Computed values

According to r2SCAN+rVV10, Ba2AlSb2 (Ibam, No. 72) has a main component Vzz of the EFG tensor at Ba of -2.32 ×10²¹ V/m², a ηQ(Ba) of 0.94, a Ba NQCC (absolute value) of 13.3 MHz, a highest ν_NQR(Ba) of 7.54 MHz, a main component Vzz of the EFG tensor at Al of 0.07 ×10²¹ V/m² and a ηQ(Al) of 0.99.

At the r2SCAN+U level, Zn2NiV3O8 (C2, No. 5) shows a main component Vzz of the EFG tensor at Zn of 1.27 ×10²¹ V/m², a ηQ(Zn) of 0.29, a Zn NQCC (absolute value) of 3.74 MHz, a highest ν_NQR(Zn) of 1.10 MHz, a main component Vzz of the EFG tensor at Ni of -1.16 ×10²¹ V/m² and a ηQ(Ni) of 0.19.

At the DFT (r2SCAN) level, ZrRuSi (Pnma, No. 62) shows a main component Vzz of the EFG tensor at Zr of -3.94 ×10²¹ V/m², a ηQ(Zr) of 0.09, a Zr NQCC (absolute value) of 16.7 MHz, a highest ν_NQR(Zr) of 5.02 MHz, a main component Vzz of the EFG tensor at Ru of 5.25 ×10²¹ V/m² and a ηQ(Ru) of 0.70.

At the DFT (r2SCAN) level, BaCuP (P2_13, No. 198) shows a main component Vzz of the EFG tensor at Ba of -2.43 ×10²¹ V/m², a ηQ(Ba) of 0.00, a Ba NQCC (absolute value) of 13.8 MHz, a highest ν_NQR(Ba) of 6.92 MHz, a main component Vzz of the EFG tensor at Cu of 11.5 ×10²¹ V/m² and a ηQ(Cu) of 0.00.

At the r2SCAN+rVV10 level, Rb3PaGe2Te6 (C2/m, No. 12) shows a main component Vzz of the EFG tensor at Pa of 14.8 ×10²¹ V/m², a ηQ(Pa) of 0.02, a main component Vzz of the EFG tensor at Ge of -1.60 ×10²¹ V/m², a ηQ(Ge) of 0.02, a Ge NQCC (absolute value) of 7.57 MHz and a highest ν_NQR(Ge) of 1.26 MHz.

According to DFT (r2SCAN), LaZrRh2 (P4/mmm) has a main component Vzz of the EFG tensor at La of -19.0 ×10²¹ V/m², a ηQ(La) of 0.00, a La NQCC (absolute value) of 94.9 MHz, a highest ν_NQR(La) of 20.3 MHz, a main component Vzz of the EFG tensor at Zr of 2.53 ×10²¹ V/m² and a ηQ(Zr) of 0.00.

At the r2SCAN+rVV10 level, SrBi3O4I3 (I4mm, No. 107) shows a main component Vzz of the EFG tensor at Sr of -0.36 ×10²¹ V/m², a ηQ(Sr) of 0.00, a Sr NQCC (absolute value) of 2.66 MHz and a highest ν_NQR(Sr) of 0.444 MHz.

According to r2SCAN+rVV10, K3Re2NCl10 (I4/mmm) has a main component Vzz of the EFG tensor at Re of -21.2 ×10²¹ V/m², a ηQ(Re) of 0.00, a Re NQCC (absolute value) of 997 MHz, a highest ν_NQR(Re) of 299 MHz, a main component Vzz of the EFG tensor at N of -5.45 ×10²¹ V/m² and a ηQ(N) of 0.00.

According to r2SCAN+rVV10, C9H10Br2O (P-1, No. 2) has a main component Vzz of the EFG tensor at O of 17.0 ×10²¹ V/m², a ηQ(O) of 0.68, an O NQCC (absolute value) of 10.5 MHz and a highest ν_NQR(O) of 2.94 MHz.

According to DFT (r2SCAN), La2Rh4GeAs3 (P-4m2, No. 115) has a main component Vzz of the EFG tensor at La of -2.18 ×10²¹ V/m², a ηQ(La) of 0.20, a La NQCC (absolute value) of 10.8 MHz, a highest ν_NQR(La) of 2.31 MHz, a main component Vzz of the EFG tensor at Ge of -9.32 ×10²¹ V/m² and a ηQ(Ge) of 0.00.

According to r2SCAN+rVV10, SbSeBr (Pnma, No. 62) has a main component Vzz of the EFG tensor at Br of -18.7 ×10²¹ V/m², a ηQ(Br) of 0.48, a Br NQCC (absolute value) of 140 MHz and a highest ν_NQR(Br) of 72.5 MHz.

At the r2SCAN+rVV10 level, BaPrCuTe3 (Cmcm, No. 63) shows a main component Vzz of the EFG tensor at Ba of -3.56 ×10²¹ V/m², a ηQ(Ba) of 0.64, a Ba NQCC (absolute value) of 20.3 MHz, a highest ν_NQR(Ba) of 10.8 MHz, a main component Vzz of the EFG tensor at Cu of -0.71 ×10²¹ V/m² and a ηQ(Cu) of 0.55.